Computed values

Y4Al4O11 (P1)
functional: r2SCAN meta-GGA
largest longitudinal e: 0.31 C/m²
largest longitudinal d: 1.4 pC/N
largest shear d: 3.8 pC/N
size of hydrostatic d: 0.7 pC/N
largest longitudinal g: 7.8 mV m/N
largest thickness coupling k2: 0.2 %

Li2SeO4·H2O (P21)
functional: r2SCAN meta-GGA
largest longitudinal e: 0.76 C/m²
largest longitudinal d: 15.9 pC/N
largest shear d: 15.5 pC/N
largest longitudinal g: 232 mV m/N
largest shear thickness coupling k2: 8.1 %
largest clamped film e31f: 0.45 C/m²

SrCaMgBi2 (Cmc21, #36)
functional: r²SCAN+rVV10 and r²SCAN
largest longitudinal e: 0.35 C/m²
largest longitudinal d: 9.3 pC/N
largest shear d: 18.0 pC/N
size of hydrostatic d: 1.5 pC/N
largest longitudinal g: 47.5 mV m/N
largest thickness coupling k2: 1.4 %

ordered Cd0.5Zn0.5GeAs2 (I-4, #82)
functional: r2SCAN meta-GGA
largest longitudinal e: 0.10 C/m²
largest longitudinal d: 1.1 pC/N
largest shear d: 4.4 pC/N
size of hydrostatic d: 0.0 pC/N
largest longitudinal g: 7.6 mV m/N
largest thickness coupling k2: 0.1 %

La3InSe6 (Cmc21, #36)
functional: r²SCAN+rVV10 and r²SCAN
largest longitudinal e: 0.06 C/m²
largest longitudinal d: 1.5 pC/N
largest shear d: 3.2 pC/N
size of hydrostatic d: 0.3 pC/N
largest longitudinal g: 12.0 mV m/N
largest thickness coupling k2: 0.0 %

ordered MgSe0.5S0.5 (P3m1, #156)
functional: r2SCAN meta-GGA
largest longitudinal e: 0.54 C/m²
largest longitudinal d: 11.4 pC/N
largest shear d: 15.5 pC/N
size of hydrostatic d: 1.1 pC/N
largest longitudinal g: 162 mV m/N
largest thickness coupling k2: 5.5 %

Sr5(BO3)3Br (C2221, #20)
functional: r2SCAN meta-GGA
largest longitudinal e: 0.28 C/m²
size of hydrostatic d: 0.0 pC/N
largest thickness coupling k2: 0.8 %
largest clamped film e31f: 0.97 C/m²

Rb2Se3 (Cmc21)
functional: r²SCAN+rVV10 and r²SCAN
largest longitudinal e: 0.25 C/m²
largest longitudinal d: 8.9 pC/N
largest shear d: 13.9 pC/N
size of hydrostatic d: 7.9 pC/N
largest longitudinal g: 109 mV m/N
largest thickness coupling k2: 2.5 %